Calculated properties

According to r2SCAN with HSE06 band edges, an oxygen interstitial (Oᵢ) in Ca₃OSi [Imma] (growth conditions giving the lowest defect formation energy) (remark: further charges may be stable) has a defect formation energy E^f for a mid-gap Fermi level of 1.92 eV.
According to BEEF-vdW, LaNb₂O₆ [C2/m] has a DOS within ~0.2 eV of EF of 0.101 states/eV per atom.
According to r²SCAN, Ba₈Ga₂Sr [C2/m] has a C11 of 17.9 GPa, a C12 of 8.5 GPa, a C13 of 6.9 GPa, a C22 of 16.7 GPa, a C23 of 9.0 GPa and a C33 of 18.7 GPa.
At the r²SCAN level, As₂CdO₇Sr [P1̄] shows a mean atomic volume of 13.7 Å³ per atom.
At the GGA-PBEsol level, CdCs₂F₆Li [I4/mmm] shows an incompressibility of 39 GPa.
At the GGA-PBEsol level, FrInSe₂ [R3̄m] (remark: doubtful) shows an εs of 16.4.
According to r2SCAN+rVV10 with HSE06 band edges, bromine on the sulfur site (BrS) in FRhS [P3m1] has a charge-state transition level (+/0) referenced to the VBM of 1.33 eV and a donor ionization energy (+/0) of 0.72 eV.
According to r²SCAN, Ba₂CuGa₇ [P4̄m2] has a magnitude of e²qQ/h at the Cu site of 8.47 MHz and a highest ν_NQR(Cu) of 4.23 MHz.